DFT results

PET-OMat-S (machine-learned potential) predicts that orthorhombic In<sub>2</sub>CoY (Cmcm) has a unit cell volume of 335.0 Å³ and a number of formula units Z of 4.

r2SCAN gives Mg2Rh6C (Fm-3m) a unit cell volume (36 atoms) of 485.6 Å³.

PET-OMat-S (machine-learned potential) gives V4Cr2Mn3 (P-3m1) a unit cell volume of 107.4 Å³ and a number of formula units Z of 1.

PET-OMat-S (machine-learned potential) predicts that B33 NiHf (Cmcm) has a unit cell volume of 129.6 Å³ and a number of formula units Z of 4.

PBE predicts that orthorhombic SnTi<sub>2</sub>Ba<sub>3</sub>O<sub>9</sub> (Cmmm) has a unit cell volume of 409.1 Å³, a number of formula units Z of 2 and a volume per atom of 13.64 Å³.

r2SCAN gives orthorhombic Ga<sub>3</sub>Sc<sub>2</sub>N<sub>5</sub> (Pmn2<sub>1</sub>) a unit cell volume (20 atoms) of 235.8 Å³ and a volume per atom of 11.79 Å³.

PET-OMat-S (machine-learned potential) predicts that tetragonal In<sub>2</sub>Co<sub>2</sub>LaB (P4/mmm) has a unit cell volume of 105.4 Å³ and a number of atoms in the cell of 6.

r2SCAN gives triclinic AuNaHPS<sub>4</sub> (P1) a unit cell volume (Z = 1) of 187.1 Å³ and a volume per atom of 23.39 Å³.

r2SCAN gives PbHgF6 (R-3) a unit cell volume (hexagonal axes) of 384.0 Å³, a number of atoms in the cell of 24 and a volume per atom of 16.00 Å³.

r2SCAN predicts that monoclinic Ta<sub>2</sub>O<sub>5</sub> (C2/m) has a unit cell volume (Z = 16) of 1476 Å³.

CHGNet 0.3.0 (machine-learned potential) gives orthorhombic Ge (Cmcm) a unit cell volume (24 atoms) of 618.3 Å³ and a volume per atom of 25.76 Å³.

revTPSS gives trigonal Ru<sub>2</sub>Si<sub>3</sub> (P-3m1) a unit cell volume of 69.72 Å³ and a number of formula units Z of 1.

r2SCAN predicts that orthorhombic Os<sub>2</sub>U<sub>2</sub>C (Pmmm) has a unit cell volume (Z = 1) of 84.35 Å³.

r²SCAN+SOC predicts that tetragonal BiSc<sub>4</sub>Sb<sub>3</sub>Se<sub>4</sub> (I4mm) has a unit cell volume (24 atoms) of 593.4 Å³.

PBEsol gives rhombohedral Sc<sub>2</sub>CdO (R3m) a unit cell volume (hexagonal axes, 12 atoms) of 194.6 Å³.

r2SCAN predicts that monoclinic MoTi<sub>2</sub>S<sub>4</sub> (C2/m) has a unit cell volume of 240.1 Å³ and a number of formula units Z of 2.

r²SCAN+SOC predicts that tetragonal Al<sub>2</sub>GaIn<sub>2</sub>P<sub>5</sub> (I-4m2) has a unit cell volume of 448.6 Å³ and a number of formula units Z of 2.

MACE-MPA-0 (machine-learned potential) gives orthorhombic Al<sub>8</sub>Cu<sub>2</sub>Ni<sub>2</sub>W<sub>3</sub>Ru (Fmmm) a unit cell volume (64 atoms) of 879.1 Å³ and a volume per atom of 13.74 Å³.

r²SCAN+rVV10 gives K2MoCl6 (I4/mmm) a unit cell volume (Z = 2) of 463.5 Å³.

MACE-MPA-0 (machine-learned potential) predicts that Sc2Co2Al (Immm) has a unit cell volume of 159.0 Å³, a number of atoms in the cell of 10 and a volume per atom of 15.90 Å³.

PBEsol predicts that cubic LaAl<sub>2</sub>Ca (Fm-3m) has a unit cell volume (Z = 4) of 409.2 Å³.

r2SCAN gives triclinic CdMgGe<sub>2</sub>As<sub>4</sub> (P1) a unit cell volume of 598.6 Å³ and a number of formula units Z of 3.

HSE06 gives monoclinic HfYP<sub>2</sub> (C2/m) a unit cell volume of 159.2 Å³, a number of atoms in the cell of 8 and a volume per atom of 19.91 Å³.

PET-OMat-S (machine-learned potential) predicts that FeCo2 (P-3m1) has a unit cell volume of 33.49 Å³ and a number of formula units Z of 1.